Computed values

Calculations on electrons as charge carriers in CaGa₂O₆Sn [R3̄, no. 148] with HSE06 + spin-orbit coupling yield a peak thermoelectric power factor per relaxation time at 300 K of 2.5 ×10¹⁰ W/(m K² s), a peak thermoelectric power factor per relaxation time at 600 K of 7.1 ×10¹⁰ W/(m K² s) and a peak thermoelectric power factor per relaxation time at 900 K of 13 ×10¹⁰ W/(m K² s).
Calculations on holes in In4SnS8 [R3m] with HSE06 + spin-orbit coupling yield an absolute Seebeck coefficient S(T = 900 K) at doping level N = 1e+18 cm⁻³ of 749 μV K⁻¹, an absolute Seebeck coefficient S(T = 900 K) at doping level N = 1e+19 cm⁻³ of 640 μV K⁻¹, an absolute Seebeck coefficient S(T = 900 K) at doping level N = 1e+20 cm⁻³ of 443 μV K⁻¹ and an absolute Seebeck coefficient S(T = 900 K) at doping level N = 1e+21 cm⁻³ of 247 μV K⁻¹.
With r²SCAN, we obtain for a defect pair of Y substituting for Ti and Mg substituting for Ti in anatase titania [I4₁/amd, no. 141] a pair binding energy (positive if bound) for (Mg_Ti-Y_Ti) (q = -1) from Mg_Ti (q = 0) + Y_Ti (q = -1) of 0.62 eV and a pair binding energy (positive if bound) for (Mg_Ti-Y_Ti) (q = -3) from Mg_Ti (q = -2) + Y_Ti (q = -1) of -0.19 eV.
With GGA-PBEsol, we obtain for MoV₄ [I4/m, no. 87] a lowest q = 0 optical phonon frequency ν_opt (minus sign if imaginary) of 202.8 cm-1.
With r2SCAN+rVV10, we obtain for AsSe₂Ti₂ [R3̄m, no. 166] a λ at the reflectance dip of 600 nm and a dip reflectivity R_dip of 35 %.
Calculations on Ba3Fe2TiO9 [P-3m1] with r2SCAN+U yield a total magnetic moment per atom of 0.54 Bohr magnetons per atom.
With r²SCAN, we obtain for Li₂Ni₃Zn₄ [P3̄m1, no. 164] a bulk modulus B of 113 GPa.
Calculations on BBr₃K [P2₁/c, no. 14] with r2SCAN+rVV10 yield an electron DOS mass m_de of 1.4 m₀, an effective DOS N_c (T = 300 K) of 4.2e+19 cm⁻³, an energy separation to the next conduction band of 0.00 eV, an effective mass of a hole (m*_h) of 4.0 m₀, a m_dh* of 7.7 m₀ and an effective density of states in the valence band at 300 K of 5.4e+20 cm⁻³.
Calculations on Al₂MoRhRu₂ [P4mm, no. 99] with HSE yield a theoretical bandgap energy of 0.00 eV.
Calculations on AgAuF3 [P21/c] with r²SCAN yield a m*_h,b of 7.5 m₀ and an effective hole mass along the crystallographic c axis of 22 m₀.
With r²SCAN, we obtain for Mg5PdPt6 [Immm] an interband contribution to ε_2 at 3 eV of 10 and an interband contribution to ε_2 at 5 eV of 6.0.
With r²SCAN, we obtain for AlGa₁₂InN₁₄ [P3, no. 143] a G of 109 GPa and a Young's modulus of elasticity of 275 GPa.
Calculations on InSiTe₃ [P3̄1m, no. 162] (-2.4% [11̄00] uniaxial strain, lateral dimensions fixed) with rVV10 (remark: without LO-TO splitting) yield a top zone-centre optical mode of 458 cm-1.
With GGA-PBEsol, we obtain for Sc3ZnO [Pm-3m] (partner: Mg(0001)) a work of adhesion to Mg(0001) (PBEsol) of 1.98 J/m2 and a PBEsol wetting ratio with Mg(0001) of 1.57.
With MS-PBEl, we obtain for CoAl6 [R-3m] (no spin) (remark: doubtful: it includes the strain energy of another functional's geometry) an energy relative to the ferromagnetically initialized state of 56.49 meV per Co atom.
Calculations on BrCoTe [C2/m, no. 12] with rVV10 yield a theoretical maximum gap around the Fermi energy of 0.343 eV and a theoretical energy gap between occupied and unoccupied states of 0.343 eV.
Calculations on P63/mmc BN(0001) on P-3m1 Mg3Sb2(0001), fit 2 with r2SCAN+rVV10 yield a W_sep of 0.294 J/m2, a shortest interatomic distance across the interface of 2.63 Å and an interface dipole (ID) of -0.477 eV.
Calculations on CaF₅La [C2/c, no. 15] with r²SCAN yield an electron DOS mass m_de of 41 m₀, an effective DOS N_c (T = 300 K) of 6.7e+21 cm⁻³, an energy separation to the next conduction band of 0.00 eV, an effective mass of a hole (m*_h) of 4.0 m₀, a m_dh* of 8.5 m₀ and an effective density of states in the valence band at 300 K of 6.2e+20 cm⁻³.
With r²SCAN, we obtain for thulium nickel borocarbide [I4/mmm, no. 139] an absorption cross section per particle volume (C_abs/V) for a small sphere immersed in water, 400 to 700 nm of 17 μm²/μm³ and an absorption cross section per particle volume (C_abs/V) for a small sphere immersed in water, 700 to 1350 nm of 6.3 μm²/μm³.
With r²SCAN, we obtain for AgGa₄IrY₂ [Amm2, no. 38] a DOS at the Fermi level of 0.38 per eV per atom.
With r²SCAN, we obtain for In₃Nb₁₂Sb [Pmmm, no. 47] a resistivity × MFP, worst axis of 13.2 ×10⁻¹⁶ Ω m² and a degree of spin polarization of the current of 1 %.
With r²SCAN, we obtain for BaF₆La [P1̄, no. 2] a smallest fluorine–fluorine separation d_min of 1.95 Å, a shortest La–F distance of 2.30 Å and a shortest Ba–F distance of 2.55 Å.
Calculations on cubic Ir₂P (100) on cubic MgO (100) with r2SCAN+rVV10 yield a shortest interatomic distance across the interface of 2.28 Å and an interface dipole (ID) of 2.85 eV.
Calculations on Bi₂PPd₃ [Cmc2₁, no. 36] with r²SCAN yield a bulk modulus B of 104 GPa.
With HSE, we obtain for Li₅Nb₆O₁₈ [P1, no. 1] a total magnetic moment per atom of 0.00 Bohr magnetons per atom.
With r²SCAN, we obtain for lithium lanthanum tungstate [P1̄, no. 2] an energy above the convex hull of 0.0 meV per atom, a cohesive energy E_c of 6.43 eV atom⁻¹, a theoretical density of 6.64 g/cm³ and an energy of formation including the spin-orbit interaction of -2.736 eV atom⁻¹.
With r2SCAN+rVV10, we obtain for CdCoS₂ [Pna2₁, no. 33] a formation energy per atom of -0.61 eV atom⁻¹.
Calculations on In₈Sn(110) [I4/mmm, no. 139] (film thickness 6.8 Å) with GGA-PBEsol yield a surface formation energy of 0.48 J/m2.
With r²SCAN, we obtain for Sb substituting for Zn in CdTe₂Zn [R3m, no. 160] (sublattice concentration 1/7) (remark: doubtful: a missing or small moment may come from starting with too little spin, or none) a theoretical maximum gap around the Fermi energy of 1.121 eV and a theoretical energy gap between occupied and unoccupied states of 0.000 eV.
With r²SCAN, we obtain for C₂Ca₂Ir [P3̄m1, no. 164] an α_s (opaque sample) of 60 %, a luminous transmittance T_lum for a 10 nm thin film of 52 %, an energy width ΔE of the hyperbolic window of 0.00 eV and a mean ε2 over 800–2500 nm (interband only, no Drude term) of 8.6.
With r²SCAN, we obtain for Mn₂TaTi [P4/mmm, no. 123] a DOS at the Fermi level of 0.52 per eV per atom.
With r²SCAN, we obtain for zinc metavanadate [P1̄, no. 2] an electron effective mass in a direction tilted 6 degrees from the c axis of 1.8 m₀, an electron eff. mass (6° off the (100) normal) of 3.9 m₀ and an electron effective mass at 6° from the normal to the ac plane of 20 m₀.